Simulation summary

According to HSE06+D3, triclinic C6H2Ga2Cl2O4 in P-1, No. 2 has a computed minimum vertical band gap of 2.381 eV.

At the r2SCAN+U level, CsRb2Mo3F12 in R-3m shows a Cs-site Vzz of 8.82 ×10²¹ V/m², an EFG asymmetry (Cs) of 0.00, a magnitude of CQ(Cs) of 0.731 MHz, a highest zero-field quadrupole resonance frequency of the Cs nuclei of 0.157 MHz, a Rb-site Vzz of -3.72 ×10²¹ V/m² and an EFG asymmetry (Rb) of 0.00.

At the r2SCAN+rVV10 level, MnAs2Se4 in C2/m shows an electron effective mass of 0.32 m₀.

At the r2SCAN+rVV10 level, BiMgInCl6 in P-31c shows a C11 of 40.1 GPa, a C12 of 26.6 GPa, a C13 of 15.6 GPa, a C33 of 16.6 GPa, a C44 of 8.1 GPa and a C15 of 4.3 GPa.

At the r2SCAN level, the (110) monoclinic O8Ti3Zn2 surface in C2/m, No. 12 (O termination above O and Zn, from the bulk band edges) shows an E_vac − E_VBM of 6.95 eV.

At the r2SCAN level, rhombohedral Mg4N8Nb3Sc in R-3m, No. 166 shows an interband contribution to ε2 at 0.5 eV of 4.2, an interband contribution to ε2 at 0.75 eV of 4.8, an interband contribution to ε2 at 1 eV of 3.3, an interband contribution to ε2 at 1.25 eV of 1.2, an interband contribution to ε2 at 1.5 eV of 0.40 and an interband contribution to ε2 at 2 eV of 0.20.

At the r2SCAN level, triclinic BeCsF5Mg in P1, No. 1 shows a computed electronic band gap of 7.01 eV.

At the r2SCAN level, tetragonal Cu4In2TiZn in P4/mmm, No. 123 shows a Ti-site Vzz of 0.04 ×10²¹ V/m², an EFG asymmetry (Ti) of 0.00, a magnitude of CQ(Ti) of 0.254 MHz, a highest zero-field quadrupole resonance frequency of the Ti nuclei of 0.054 MHz, a Cu-site Vzz of -1.02 ×10²¹ V/m² and an EFG asymmetry (Cu) of 0.01.